First-principles data

With r2SCAN with HSE06 band edges, we obtain for a missing Ti atom in monoclinic dibarium titanate (remark: further charges may be stable) a unpaired electrons (charge -4) of 0.00. Calculations on a vanadium substitutional on Mg in CaMgP2O7 (calcium magnesium diphosphate) (P-1, #2) with r2SCAN with HSE06 band edges (remark: further charges may be stable) yield a unpaired electrons (charge +2) of 1, a unpaired electrons (charge +1) of 2, a unpaired electrons (charge 0) of 3 and a unpaired electrons (charge -3) of 2. Calculations on a C substitutional on O in MgS2O7 (magnesium disulfate) (P-1, #2) (Wyck. 2i, x/a = 0.22, y/b = 0.52, z/c = 0.86) with r2SCAN with HSE06 band edges yield a unpaired electrons (charge +2) of 0.00, a unpaired electrons (charge +1) of 1, a unpaired electrons (charge 0) of 0.00, a unpaired electrons (charge -1) of 1 and a unpaired electrons (charge -2) of 0.00. Calculations on a Nb substitutional on Sn in 1T-stannic selenide with r2SCAN+rVV10 with HSE06 band edges yield a unpaired electrons (charge +1) of 0.00 and a unpaired electrons (charge 0) of 1. Calculations on Li on Ca's site in Ca3Al2N4 (C2/c) (site 4e at 0 0.1 0.25) with r2SCAN with HSE06 band edges yield a unpaired electrons (charge +2) of 1, a unpaired electrons (charge +1) of 0.00, a unpaired electrons (charge 0) of 1 and a unpaired electrons (charge -1) of 0.00. Calculations on a Mg substitutional on Sc in Ba3Sc(CO3)F7 (Cmcm, #63) with r2SCAN with HSE06 band edges yield a unpaired electrons (charge 0) of 1 and a unpaired electrons (charge -1) of 0.00. With r2SCAN with HSE06 band edges, we obtain for a Cu interstitial in β-gallium sesquioxide a unpaired electrons (charge +3) of 2, a unpaired electrons (charge +2) of 1 and a unpaired electrons (charge +1) of 0.00. Calculations on La on Ba's site in Ba6Sc2Al4O15 (P2/c) (site 4g at 0.5 0.25 0.58) with r2SCAN with HSE06 band edges yield a unpaired electrons (charge +1) of 0.00, a unpaired electrons (charge 0) of 1 and a unpaired electrons (charge -1) of 0.00.